CaNi2In2 in C2/m
functional: PET-OMat-S (machine-learned potential)
volume of the conventional unit cell (10 atoms): 205.1 Å³

CaZnSe2 in R-3m
functional: HISS
cell volume (hexagonal axes): 267.0 Å³
number of formula units Z: 3

Fe4Co4C in I4/mmm, #139
functional: r2SCAN
unit cell volume: 196.6 Å³
number of formula units Z: 2

Mn2Fe4AlIn5 in I4/mmm, #139
functional: PBEsol
unit cell volume: 369.5 Å³
number of formula units Z: 2

BaAgSn3 in I4mm, #107
functional: vdW-DF
volume of the conventional unit cell (Z = 2): 320.3 Å³
volume per atom: 32.03 Å³

Ca4LaCu4O8Cl2 in I4/mmm
functional: r²SCAN+rVV10
unit cell volume (Z = 2): 510.7 Å³

CuGaMoO5 in C2/m, #12
functional: r2SCAN
cell volume (32 atoms): 433.9 Å³

Ba12SrO6(O2)7 in I4/mmm, #139
functional: r2SCAN
volume of the unit cell: 1200 Å³
number of atoms in the cell: 66

Ni2In3 in P-3m1, #164
functional: revPBE
unit cell volume (Z = 1): 93.92 Å³

AgSn2 in I4/mcm, #140
functional: r²SCAN-L
volume of the conventional unit cell: 289.4 Å³
number of atoms in the cell: 12
volume per atom: 24.12 Å³

Th2CTe2 in R-3m
functional: HSE06+D3
volume of the conventional unit cell (hexagonal axes): 401.2 Å³
number of atoms in the cell: 15

NaBiTi2O6 in P4mm
functional: r2SCAN
cell volume: 117.4 Å³
number of atoms in the cell: 10

Al2SiO5 in Cmcm
functional: PBE
cell volume V (Z = 4): 304.8 Å³

Cu5Au in C2/m
functional: PET-MAD-S 1.6 (machine-learned potential)
cell volume: 151.6 Å³
number of atoms in the cell: 12

Au2Br3Cl in Pm, #6
functional: BEEF-vdW
volume of the unit cell: 202.1 Å³
number of formula units Z: 1

KFeO3 in Pm-3m, #221
functional: PET-OMat-S (machine-learned potential)
unit-cell volume (5 atoms): 60.84 Å³